Simulation summary

r2SCAN run on MnScAlS4 (Imma) finished: per-axis rms displacement of Mn atoms from equilibrium at 298 K = 0.112 Å, per-axis rms displacement of Sc atoms from equilibrium at 298 K = 0.091 Å, per-axis rms displacement of Al atoms from equilibrium at 298 K = 0.085 Å, per-axis rms displacement of S atoms from equilibrium at 298 K = 0.089 Å
r2SCAN with HSE06 band edges run on MgZn2S3 (Imm2), substitutional Eu on the Zn site, at the chemical potential limit most favorable to the defect finished: E_f(q = +1, EF = E_VBM) = 0.53 eV, E_f(q = 0, EF = E_VBM) = 1.61 eV, E_f(q = -1, EF = E_VBM) = 5.87 eV
r2SCAN run on CuFeCr4Se4S4 (F-43m) finished: electric field gradient Vzz at Cu = 0.00 ×10²¹ V/m², electric field gradient Vzz at Fe = 0.00 ×10²¹ V/m², electric field gradient Vzz at Cr = -0.63 ×10²¹ V/m², EFG asymmetry parameter η at the Cr site = 0.00, magnitude of e²qQ/h at the Cr site = 2.30 MHz, highest Cr NQR frequency = 1.15 MHz
a dielectric-dependent hybrid + SOC run on β-In0.25Ga1.75O3/β-Ga2O3 heterojunction on a (001) β-In0.25Ga1.75O3 substrate finished: ΔEc (second layer relative to the first layer) = 0.106 eV, calculated band gap of the first layer = 4.74 eV, calculated band gap of the second layer = 4.80 eV
r2SCAN run on La12Ga20O47Te (P1), (1-11) face finished: surface formation energy = 1.0 J/m²
r2SCAN run on CsCaAlF6 (Imma) finished: energy above hull (E_hull) = 0.0 meV atom⁻¹, crystal binding energy relative to isolated atoms = 5.14 eV per atom, ρ = 3.59 g cm⁻³
r2SCAN run on ZrTi4Fe5 (P4/mmm) finished: lightness in the CIE L*a*b* color space = 75, CIELAB a* = 1, color parameter b* = 1, chroma in the CIE L*a*b* colour space = 2
r2SCAN with HSE06 band edges run on SrGaAlS4 (P4/nbm), antisite Ga on the Al sublattice, at the chemical potential limit most favorable to the defect finished: E_f(q = +1, EF = E_VBM) = -0.08 eV, E_f(q = 0, EF = E_VBM) = 0.03 eV
PBEsol run on Cu2GeSe2Te (Imm2) finished: ΔEf = -0.2 eV per atom
r2SCAN run on La3Ir3Ga (Cmcm) finished: imaginary dielectric function ε2 (interband only) at 3 eV = 16, imaginary dielectric function ε2 (interband only) at 5 eV = 8.6
r2SCAN+rVV10 run on C21H18Si (P-1) finished: electric field gradient Vzz at Si = 1.31 ×10²¹ V/m², EFG asymmetry parameter η at the Si site = 0.24
PBEsol run on Mg5Sn3(CN2)2N6 (R-3m) finished: calculated direct gap Eg^dir = 2.21 eV
HSE06 run on CH4O2N2 (P2_12_12_1) finished: calculated direct gap Eg^dir = 7.24 eV, calculated Eg^SOC = 7.24 eV
r2SCAN run on Th2NiB10 (Pbam), (010) face, B termination above Ni finished: vacuum work function = 5.3 eV
PET-OMAD-S (machine-learned potential) run on Mg2Zn3Se5 (I-4m2) finished: lowest ω_opt(Γ) (< 0 if imaginary) = 40.90 cm-1
r2SCAN+rVV10 run on NiIrSb6 (C2/m) finished: intraband plasma frequency = 2.24 eV, rms band velocity at the Fermi level = 3.39 ×10⁵ m/s, ρλ = 36.5 ×10⁻¹⁶ Ω m², min. plasma freq. = 2.06 eV, highest plasma frequency ωp in any direction = 2.46 eV, best-axis ρλ = 29.7 ×10⁻¹⁶ Ω m²
r2SCAN run on HfCr3Al2C2 (P3m1) finished: cell volume per atom = 12 Å³ per atom
r2SCAN run on PdPt5Zn2 (Pbam) finished: lightness in the CIE L*a*b* color space = 85, CIELAB a* = -4, color parameter b* = 5, chroma in the CIE L*a*b* colour space = 7
r2SCAN+rVV10 run on CaF2/Si(111) stack (remark: an idealized interface; not checked against measurements) finished: inverse interface capacitance 1/Ci (ions frozen) = 5.9 m²/F, interface contribution to EOT (frozen ions) = 2.0 Å
r2SCAN+U run on CaFeF6 (P-1) (remark: without LO-TO splitting) finished: ω_max(Γ) = 651 cm-1
r2SCAN run on ZrTi2Al3 (Cmmm) finished: shortest Ti–Ti bond length = 2.76 Å, shortest Al–Al bond length = 2.83 Å, minimum zirconium–aluminum bond distance d_min = 2.91 Å
r2SCAN+rVV10 run on Al(001) on a wurtzite-type BeO(11−20) substrate finished: interface distance d_int = 2.09 Å
r2SCAN+rVV10 run on P-6m2 WN(0001) on P-3m1 MgO2H2(0001) finished: shortest film–substrate distance = 1.95 Å, interfacial dipole = 2.80 eV
r2SCAN+rVV10 run on Sb2SeS2 (Pnma) finished: electron DOS effective mass = 0.81 mₑ, Nc at 300 K = 1.8e+19 cm^-3, energy offset of the second conduction band from the first = 0.00 eV, hole effective mass = 0.18 mₑ, effective hole mass for density of states calculations = 0.41 mₑ, valence band effective density of states Nv at 300 K = 6.5e+18 cm^-3